{"compound": "LaZrIn2", "space_group": "P4/mmm", "method": "r²SCAN", "reflectance (450 nm) [%]": 48, "reflectance (550 nm) [%]": 54, "reflectance (633 nm) [%]": 56, "reflectance (650 nm) [%]": 56}
{"compound": "RbTlUBr6", "space_group": "P-31c", "method": "HSE", "theoretical least direct gap [eV]": 2.98}
{"compound": "MgCdHg2Te4", "space_group": "R3m", "method": "HLE17", "hole mass (harmonic mean over directions) [m_e]": 0.147}
{"compound": "Bi(HSeO3)(SeO3)", "space_group": "Cc", "system": "substitutional Sn impurity at the Bi site (SnBi), defect formation energy minimized over growth conditions", "method": "r²SCAN+rVV10 with HSE06 band edges", "formation energy with Fermi level in mid gap [eV]": 1.57}
{"compound": "CaAl2Se4", "space_group": "Cccm", "method": "r²SCAN and r²SCAN+rVV10", "static dielectric constant": 10.5}
{"compound": "Hg2SnSiP4", "space_group": "I-4", "method": "r²SCANh", "volume [Å³/atom]": 23.1}
{"compound": "BaC4O4", "space_group": "I4/mcm", "method": "r²SCAN", "field gradient Vzz (Ba) [×10²¹ V/m²]": 6.77, "field gradient's asymmetry (Ba)": 0.00, "quadrupole coupling size (Ba) [MHz]": 38.6, "highest NQR line (Ba) [MHz]": 19.3, "field gradient Vzz (C) [×10²¹ V/m²]": 3.70, "field gradient's asymmetry (C)": 0.53}
{"compound": "CaCu6O8", "space_group": "Fm-3m", "method": "r²SCAN", "formation energy [eV/atom]": -1.03}